Computed values

CuIr₄Y₅ [No. 123] by r2SCAN meta-GGA → orbital-resolved DOS at EF for Y 4d (eV⁻¹ per Y atom) 0.30, orbital-resolved DOS at EF for Ir 5d (eV⁻¹ per Ir atom) 0.22, orbital-resolved DOS at EF for Cu 3d (eV⁻¹ per Cu atom) 0.10
Cu2Al3 [P-3m1], +2% uniaxial strain along [11-20] by DFT (PBEsol) → DOS near EF (about ±0.2 eV) 0.257 states/eV per atom, strain energy 2.409 meV per atom, uniaxial stress (tension positive) 2.457 GPa